HSE06 predicts that O 1s core-level photoemission in monoclinic NiWO4 has a core-level-to-VBM binding energy difference of 527.01 eV.